Simulation summary

WPt (Fd3̄m), (111) face
functional: RPBE
remark: on the W3Pt side of (111), nearest to W, at a higher saddle than the lowest, with the bond at 1.16 Å
RPBE energy of the N₂ dissociation transition state relative to the gas-phase molecule and clean surface: -0.041 eV